According to HSE06, RbTl2Br4 (P2/m) has a sizes of the largest moments within atomic spheres (Tl) of 0.25 μB.
At the r²SCAN+rVV10 level, In4Se (110) (I4/m, No. 87) (remark: perhaps lowered by a distortion) shows a surface energy of 0.41 J/m².
At the r2SCAN level, BEL (C2/c, No. 15) (remark: without LO-TO splitting) shows a top optical phonon of 831 cm⁻¹.
According to r2SCAN, MgPd2In3 (Cmcm) has an interband ε2 (0.5 eV) of 51, an interband ε2 (0.75 eV) of 64, an interband ε2 (1 eV) of 52, an interband ε2 (1.25 eV) of 37, an interband ε2 (1.5 eV) of 32 and an interband ε2 (2 eV) of 20.